DFT results

| compound | space group | method | result |
|---|---|---|---|
| Ta<sub>3</sub>GaC<sub>2</sub> | P6<sub>3</sub>/mmc | r²SCAN | N(E<sub>F</sub>) with SOC 0.07 per eV per atom |
| TaFeB<sub>2</sub> | Pnma | r²SCAN | enthalpy of formation -0.49 eV/atom |